Computed values

## Ru₃Te₅ in Cmc2₁
the learned potential PET-OMATPES, at its own relaxed structure and not DFT's results
volume in a learned potential, at its own relaxed structure: 22.49 Å³ per atom
formation energy in a learned potential, at its own relaxed structures: -0.351 eV per atom
energy above rivals in a learned potential, at its own relaxed structures: 51 meV per atom